DFT results

## Ga2Te3 (space group Cc), (021) surface
r²SCAN+rVV10 results
surface energy: 0.49 J/m²

## Ba2AlNbO6 (space group Fm-3m), N on O's site
r²SCAN with HSE06 band edges results
zero phonon line (electron capture at charge 0): 2.79 eV
relaxation energy (electron capture at charge 0): 1.12 eV
mean phonon energy (electron capture at charge 0): 60 meV
lower bound on the Huang Rhys factor (electron capture at charge 0): 18.8
classical barrier to nonradiative capture (electron capture at charge 0): 0.62 eV
emission peak if radiative (electron capture at charge 0): 1.66 eV